Calculated properties

- La4SbSeTe2 [P2/m, #10]: r2SCAN+rVV10 distance to the convex hull 14 meV/atom, E_coh per atom 5.31 eV/atom, density of states at the Fermi level 0.50 per eV per atom, unenhanced Sommerfeld coefficient γ 9.44 mJ/(mol K²), mass density 6.44 g/cm³, ΔH_f (incl. SOC) -1.878 eV/atom
- GeNi4P3Y2 [P-4m2, #115]: r²SCAN distance to the convex hull 41 meV/atom, E_coh per atom 5.07 eV/atom, density of states at the Fermi level 0.45 per eV per atom, unenhanced Sommerfeld coefficient γ 10.6 mJ/(mol K²), mass density 6.64 g/cm³
- Cu4Ni15Zn [P4/mmm, #123]: r²SCAN distance to the convex hull 48 meV/atom, E_coh per atom 4.32 eV/atom, density of states at the Fermi level 0.80 per eV per atom, unenhanced Sommerfeld coefficient γ 37.6 mJ/(mol K²), mass density 9.26 g/cm³
- Y4Si3 [I-43d]: r²SCAN distance to the convex hull 6 meV/atom, E_coh per atom 5.18 eV/atom, density of states at the Fermi level 0.07 per eV per atom, unenhanced Sommerfeld coefficient γ 1.12 mJ/(mol K²), mass density 4.30 g/cm³
- MoSi2-type Zr2Pd [I4/mmm]: PBEsol+DMFT electronic specific heat coefficient 5.388 mJ/(mol K²)
- Al5Cu7Hf [Imm2, #44]: r²SCAN distance to the convex hull 16 meV/atom, E_coh per atom 4.27 eV/atom, density of states at the Fermi level 0.26 per eV per atom, unenhanced Sommerfeld coefficient γ 8.1 mJ/(mol K²), mass density 7.20 g/cm³, ΔH_f (incl. SOC) -0.297 eV/atom
- LaIr2In7 [I4/mmm]: r²SCAN distance to the convex hull 30 meV/atom, E_coh per atom 3.92 eV/atom, density of states at the Fermi level 0.52 per eV per atom, unenhanced Sommerfeld coefficient γ 12.2 mJ/(mol K²), mass density 9.37 g/cm³, ΔH_f (incl. SOC) -0.427 eV/atom
- BaTiSeS2 [P4/mmm]: r²SCAN distance to the convex hull 82 meV/atom, E_coh per atom 4.84 eV/atom, density of states at the Fermi level 0.18 per eV per atom, unenhanced Sommerfeld coefficient γ 2.05 mJ/(mol K²), mass density 4.63 g/cm³
- Al4Fe7Ge6 [Im-3m, #229]: r²SCAN distance to the convex hull 149 meV/atom, E_coh per atom 4.13 eV/atom, density of states at the Fermi level 0.33 per eV per atom, unenhanced Sommerfeld coefficient γ 13.3 mJ/(mol K²), mass density 6.80 g/cm³
- γ′-Co3Ti, (110)-plane biaxial strain: -1.5%: PBEsol+DMFT electronic specific heat coefficient 21.096 mJ/(mol K²)
- Sr5As2OSe [Cmc21]: r2SCAN+rVV10 constant-volume heat capacity (Cv, 50 K) 90.9 J/(mol K), constant-volume heat capacity (Cv, 100 K) 162.0 J/(mol K), constant-volume heat capacity (Cv, 200 K) 202.5 J/(mol K), constant-volume heat capacity (Cv, 298 K) 213.3 J/(mol K), constant-volume heat capacity (Cv, 600 K) 221.4 J/(mol K), constant-volume heat capacity (Cv, 1000 K) 223.2 J/(mol K)
- La2Sb3Y [Immm, #71]: r2SCAN+rVV10 distance to the convex hull 16 meV/atom, E_coh per atom 5.00 eV/atom, density of states at the Fermi level 0.09 per eV per atom, unenhanced Sommerfeld coefficient γ 1.32 mJ/(mol K²), mass density 6.13 g/cm³, ΔH_f (incl. SOC) -1.471 eV/atom
- Ti3Te7 [C2/m]: PET-MAD, harmonic, on a structure that the potential relaxed and DFT didn't ω_upper/ω_lower of the lowest phonon gap (MLIP, 1 if none) 1, MLIP zero-point energy E_ZPE 22.4 meV/atom, vibrational entropy at 298 K from a machine-learning potential 421 J/(mol K)
- Zr3Se [Pnma]: r²SCAN distance to the convex hull 9 meV/atom, E_coh per atom 5.68 eV/atom, density of states at the Fermi level 0.61 per eV per atom, unenhanced Sommerfeld coefficient γ 5.72 mJ/(mol K²), mass density 7.04 g/cm³
- CoNbSe2 [P-4m2, #115]: PBEsol+DMFT electronic specific heat coefficient 12.768 mJ/(mol K²)
- BIr6Mn2 [Fm-3m, #225]: r²SCAN distance to the convex hull 35 meV/atom, E_coh per atom 6.42 eV/atom, density of states at the Fermi level 0.68 per eV per atom, unenhanced Sommerfeld coefficient γ 14.49 mJ/(mol K²), mass density 17.26 g/cm³, ΔH_f (incl. SOC) -0.249 eV/atom
- Au3O12Pd4Y [Im-3, #204]: r²SCAN distance to the convex hull 50 meV/atom, E_coh per atom 4.04 eV/atom, density of states at the Fermi level 0.43 per eV per atom, unenhanced Sommerfeld coefficient γ 20.4 mJ/(mol K²), mass density 9.41 g/cm³, ΔH_f (incl. SOC) -0.812 eV/atom
- Co4RhTa [F-43m, #216]: PBEsol+DMFT electronic specific heat coefficient 64.44 mJ/(mol K²)
- CrMnGaC [P-6m2]: r²SCAN distance to the convex hull 7 meV/atom, E_coh per atom 4.42 eV/atom, density of states at the Fermi level 0.43 per eV per atom, unenhanced Sommerfeld coefficient γ 4.08 mJ/(mol K²), mass density 6.70 g/cm³
- InMgY2 [P4/mmm, #123]: r²SCAN distance to the convex hull 23 meV/atom, E_coh per atom 3.48 eV/atom, density of states at the Fermi level 0.69 per eV per atom, unenhanced Sommerfeld coefficient γ 6.48 mJ/(mol K²), mass density 4.90 g/cm³
- Mg3Ni2 [R-3, #148]: r²SCAN distance to the convex hull 114 meV/atom, E_coh per atom 2.91 eV/atom, density of states at the Fermi level 0.50 per eV per atom, unenhanced Sommerfeld coefficient γ 5.90 mJ/(mol K²), mass density 3.93 g/cm³
- Fe4Hf5Ru [P4/mmm, #123]: r²SCAN distance to the convex hull 52 meV/atom, E_coh per atom 5.95 eV/atom, density of states at the Fermi level 0.26 per eV per atom, unenhanced Sommerfeld coefficient γ 6.2 mJ/(mol K²), mass density 12.84 g/cm³, ΔH_f (incl. SOC) -0.287 eV/atom
- Ce4TiO4Se4 [C2/m]: r²SCAN distance to the convex hull 0.0 meV/atom, E_coh per atom 6.16 eV/atom, density of states at the Fermi level 0.78 per eV per atom, unenhanced Sommerfeld coefficient γ 23.8 mJ/(mol K²), mass density 5.98 g/cm³
- melilite-type Be2GeO7Y2: r²SCAN lattice vibrational entropy at 50 K 7 J/(mol K), lattice vibrational entropy at 100 K 37 J/(mol K), lattice vibrational entropy at 200 K 114 J/(mol K), lattice vibrational entropy at 298 K 185 J/(mol K), lattice vibrational entropy at 600 K 352 J/(mol K), lattice vibrational entropy at 1000 K 493 J/(mol K)